Computed values

Cs2TiI4 (space group Fmmm) by r2SCAN+U+rVV10 => size of the spin moment per titanium atom with spin-orbit interaction included 1.70 μ_B